Compound; Symmetry; Functional; Monolayer electron affinity [eV]; Monolayer thickness between outermost atomic centers [Å]; Interlayer spacing in the crystal [Å]; Shortest interatomic distance between layers [Å]
TlWOCl4; C2/m, No. 12; r2SCAN+U+rVV10; 5.91; 3.36; 5.73; 3.47
GaVSe3; P2_1/m, No. 11; r2SCAN+rVV10; 5.11; 7.06; 9.82; 3.69